Calculated properties

Nb1 Si4 Ti1 W2 [Pmm2, No. 25]; PET-MAD-S 1.6 (machine-learned potential); volume of the conventional unit cell (8 atoms): 119.1 Å³
CaPdGa2Al [Imm2]; r2SCAN meta-GGA; volume of the conventional unit cell (10 atoms): 191.5 Å³
As1 Pd1 Sr1 [Cmcm, No. 63]; vdW-DF2; volume of the conventional unit cell (Z = 4): 313.4 Å³; volume per atom: 26.11 Å³
Al1 As4 In3 [Amm2, No. 38]; MACE-MPA-0+D3(BJ) (machine-learned potential); volume of the conventional unit cell: 432.8 Å³; number of atoms in the cell: 16; volume per atom: 27.05 Å³
Ag1 Cl6 Cs1 K1 Sb1 [F-43m, No. 216]; r2SCAN meta-GGA; volume of the conventional unit cell: 1203 Å³; number of atoms in the cell: 40; volume per atom: 30.07 Å³
As1 La1 Ni2 Sb1 [Cmcm, No. 63]; HISS; volume of the conventional unit cell: 367.6 Å³; number of formula units Z: 4
Ag1 Au1 Cu8 [P2/m, No. 10]; r2SCAN meta-GGA; volume of the conventional unit cell: 128.9 Å³; number of atoms in the cell: 10
Cr4AgZnSe8 [F-43m]; r2SCAN meta-GGA; volume of the conventional unit cell (56 atoms): 1194 Å³
H2 Mg1 O4 Sn1 [C2/m, No. 12]; r²SCAN+rVV10; volume of the conventional unit cell: 158.4 Å³; number of atoms in the cell: 16
Al1 Bi1 Nb6 [P4/mmm, No. 123]; r2SCAN meta-GGA; volume of the conventional unit cell (Z = 3): 475.2 Å³
Ca1 Hf2 O6 Sr1 [Pmm2, No. 25]; DFT (PBE); volume of the conventional unit cell: 142.9 Å³; number of formula units Z: 1
N2 Nb1 V1 [P-6, No. 174]; DFT (PBEsol); volume of the conventional unit cell (12 atoms): 114.6 Å³
Na2 O5 Ti2 [C2/m, No. 12]; r2SCAN meta-GGA; volume of the conventional unit cell: 242.7 Å³; number of atoms in the cell: 18
Li1 O8 V3 [P21/m, No. 11]; r²SCAN+D3; volume of the conventional unit cell (Z = 2): 263.5 Å³
Ba1 Hf1 Ni2 O6 [R-3c, No. 167]; PBE+U; volume of the conventional unit cell (hexagonal axes): 898.2 Å³; number of atoms in the cell: 60
In1 N1 Zr3 [Pm-3m, No. 221]; AM05; volume of the conventional unit cell: 89.95 Å³; number of formula units Z: 1